Within r²SCAN, AlO₆Y₃ (space group Cmc2₁) is found to have a highest phonon frequency ω_max of 800 1/cm, a maximum ωLO(Γ) of 800 1/cm, an average phonon wavenumber of 366 1/cm, a Debye characteristic temperature from the first moment of the phonon spectrum of 702 K, a largest phonon band gap of 42 1/cm and a zero-point vibrational energy of 68.0 meV per atom.
Within r2SCAN+rVV10, H₈KN₃ (space group C222₁) is found to have a highest phonon frequency ω_max of 3476 1/cm, a maximum ωLO(Γ) of 3476 1/cm, an average phonon wavenumber of 1209 1/cm, a Debye characteristic temperature from the first moment of the phonon spectrum of 2319 K, a largest phonon band gap of 1474 1/cm and a zero-point vibrational energy of 224.9 meV per atom.